CsCd4P3 (R-3m, No. 166) was studied in PBEsol, where its unit cell volume (hexagonal axes, Z = 3) equals 606.7 Å³.
Within r2SCAN, 3C-Ag is found to have a unit cell volume of 69.24 Å³ and a number of atoms in the cell of 4.
Within PBEsol, CoAl2 (P-3m1, No. 164) is found to have a unit cell volume of 39.96 Å³, a number of formula units Z of 1 and a volume per atom of 13.32 Å³.
(SF6)7(SeF6) (Im-3m, No. 229) was studied in rev-vdW-DF2, where its unit cell volume (Z = 2) equals 1628 Å³.
HfSi2N4 (Cc, No. 9) was studied in PBEsol, where its unit cell volume (Z = 4) equals 298.9 Å³.
Within r2SCAN, Li3PTeSe3 (Cm, No. 8) is found to have a unit cell volume of 393.1 Å³ and a number of formula units Z of 2.
CuCd2AlS4 (I-4, No. 82) was studied in B3PW91, where its unit cell volume equals 351.2 Å³ and its number of formula units Z equals 2.
Within r2SCAN, In2SnS (R-3m, No. 166) is found to have a unit cell volume (hexagonal axes) of 303.5 Å³ and a number of atoms in the cell of 12.
Within PBEsol, HfTa3O8 (C2/m, No. 12) is found to have a unit cell volume of 285.2 Å³ and a number of formula units Z of 2.
Within RPBE, Ti2Hf2VN5 (I4mm, No. 107) (remark: doubtful) is found to have a unit cell volume of 214.5 Å³ and a number of atoms in the cell of 20.
VMnNi6 (P4/mmm, No. 123) was studied in r2SCAN, where its unit cell volume (8 atoms) equals 88.16 Å³.
Fr2Ga2Bi2O (C2/m, No. 12) was studied in PBEsol, where its unit cell volume equals 450.2 Å³, its number of atoms in the cell equals 14 and its volume per atom equals 32.16 Å³.
Ca2Ag3In2 (C2/m, No. 12) was studied in PET-OMAD-S (machine-learned potential), where its unit cell volume (Z = 2) equals 324.7 Å³.
Within r2SCAN+U, K4Na2Fe(HF2)3F6 (P2) is found to have a unit cell volume (Z = 1) of 288.6 Å³.
Within r2SCAN, Ru2CoNiSi8 (P2/m, No. 10) is found to have a unit cell volume of 165.1 Å³, a number of atoms in the cell of 12 and a volume per atom of 13.75 Å³.
Within r2SCAN+D3(BJ), Al2SSe2 (C2/m, No. 12) is found to have a unit cell volume of 450.3 Å³, a number of atoms in the cell of 20 and a volume per atom of 22.52 Å³.
Ta3GeC2 (P6_3/mmc, No. 194) was studied in r2SCAN, where its unit cell volume (Z = 2) equals 156.8 Å³.
Within r2SCAN, Y2Mo3Si4 (P2_1/c, No. 14) is found to have a unit cell volume of 301.9 Å³ and a number of formula units Z of 2.
LaMn3AlN4 (I4_1/a, No. 88) was studied in HSE06, where its unit cell volume equals 1800 Å³, its number of formula units Z equals 16 and its volume per atom equals 12.50 Å³.
RhGe (Pnma, No. 62) was studied in PET-MAD-S 1.6 (machine-learned potential), where its unit cell volume equals 122.2 Å³ and its number of atoms in the cell equals 8.
Within PBEsol, AuSn4Sb (C2/c, No. 15) is found to have a unit cell volume (24 atoms) of 614.0 Å³.
Within r2SCAN+SOC, PdTe2 (P-3m1, No. 164) is found to have a unit cell volume of 75.75 Å³ and a number of atoms in the cell of 3.
Within r2SCAN, PtBa (P6_3/mmc, No. 194) is found to have a unit cell volume of 121.5 Å³ and a number of atoms in the cell of 4.
WMo3Te8 (Pm, No. 6) was studied in PBE+D3(BJ), where its unit cell volume equals 289.9 Å³ and its number of formula units Z equals 1.